anhydrite (CaSO4) (Cmcm), electrons
functional: r2SCAN + SOC
Seebeck coefficient at 300 K (doping 1e+18 per cm³): -411 μV/K
Seebeck coefficient at 300 K (doping 1e+19 per cm³): -219 μV/K
Seebeck coefficient at 300 K (doping 1e+20 per cm³): -71 μV/K

F-43m BeSe(110) on I41/a BaWO4(101), fit 3
functional: r2SCAN+rVV10 with HSE06 band edges
valence offset (film less substrate): 2.52 eV
conduction offset (film less substrate): -0.362 eV

AlSiCN (No. 31)
functional: a search for surface states (r2SCAN)
remark: may differ on a face or cut of like energy
theoretical part of the gap that surface states fill: 0.00 eV
theoretical reach of filled surface states into the gap: 0.00 eV
theoretical reach of empty surface states into the gap: 0.00 eV

zircon-type hafnium silicate, P on the Si site paired with a Hf vacancy
functional: hybrid DFT (HSE06)
remark: P_Si–v_Hf(-5) may not be converged; P_Si–v_Hf can rearrange into a lower defect
transition level above valence band (-3/-5): 6.55 eV
transition level below conduction band (-3/-5): 0.69 eV

ZrNbMn₄ (No. 12)
functional: DFT (r2SCAN)
elastic constant (C46): 0.4 GPa

S4I2O15 (P1)
functional: r2SCAN+rVV10 and r2SCAN
largest longitudinal e: 0.30 C/m²
largest longitudinal d: 7.3 pC/N
largest shear d: 11.0 pC/N
size of hydrostatic d: 2.3 pC/N
largest longitudinal g: 104 mV m/N
largest thickness coupling k2: 1.8 %

HfTi₂Ni₂ (No. 127)
functional: DFT (r2SCAN)
volume: 15.2 Å³ per atom

TiRuTeO₇ (No. 14)
functional: DFT (r2SCAN)
density: 5.91 g/cm³
energy above competing phases: 2 meV/atom
cohesive energy: 5.04 eV/atom

NaH2PO4·2H2O (P212121)
functional: DFT (r2SCAN)
bulk over shear modulus: 1.97
longitudinal sound speed: 4.82 km/s
transverse sound speed: 2.65 km/s
mean sound speed: 2.95 km/s
Debye temperature: 416 K
minimum lattice thermal conductivity: 1.3 W/(m K)

CdCO₃·H₂O (No. 15)
functional: hybrid DFT (HSE06)
theoretical least direct gap: 4.79 eV

cubic antiperovskite Ca₃SbN, temp. 300 K
functional: DFT (r2SCAN)
frequency below which heat is carried in 100 nm grains (50%): 117 cm-1
frequency below which heat is carried in 100 nm grains (90%): 308 cm-1

La₂Pd₂In₃ (No. 12)
functional: DFT (r2SCAN)
remark: metallic, and in good metals electrons carry most of the heat
bulk over shear modulus: 3.14
longitudinal sound speed: 3.63 km/s
transverse sound speed: 1.71 km/s
mean sound speed: 1.93 km/s
Debye temperature: 199 K
minimum lattice thermal conductivity: 0.47 W/(m K)